Simulation summary

compound, symmetry, system, theory, remark, substitution energy [eV]
PtHfSi, "Pnma, No. 62", "Zr substituting for Hf (Zr_Hf), site fraction 1/8", PET-OMAD-S+D3(BJ) (machine-learned potential), -, -0.21
RhCu2Se4, "P2/m, No. 10", "Cl substituting for Se (Cl_Se) (next to 2 Cu and 2 Rh), site fraction 1/16", r2SCAN+SOC, doubtful: it includes the strain energy of another functional's geometry, -0.62
ordered CaMg1.5Zn0.5, "R-3m, No. 166", "In substituting for Zn (In_Zn), site fraction 1/4", r2SCAN meta-GGA, -, -0.76
Y8CSe3S4, "R-3m, No. 166", "Lu substituting for Y (Lu_Y) (next to 3 S and 3 Se), site fraction 1/16", r2SCAN meta-GGA, -, 0.38
Sc6P2As3Sb, "P-1, No. 2", "Ge substituting for As (Ge_As) (site 1 of 2), site fraction 1/9", r2SCAN meta-GGA, -, 1.87
Ba4LiSb3O12, "Im-3m, No. 229", "Sr substituting for Ba (Sr_Ba), site fraction 1/8", MACE-MPA-0+D3(BJ) (machine-learned potential), -, 0.00
AuCoIr2La6, "R3, No. 146", "Pt substituting for Ir (Pt_Ir) (next to 1 Co and 6 La), site fraction 1/6", AM05, doubtful: it includes the strain energy of another functional's geometry, -0.62
wurtzite GaN, P63mc, "Mo substituting for Ga, 1 in 18", r2SCAN meta-GGA, -, 3.76